| compound | space group | functional | formation energy [eV/atom] |
|---|---|---|---|
| Na8Cu5O10 | Cm | r²SCAN | -1.23 |
| Mg2Sc6O | Fm-3m | r²SCAN | -0.72 |
| HfTi4N | C2/c | r²SCAN | -0.69 |
| MgTl2Se4 | P-42m | GGA-PBEsol | -0.43 |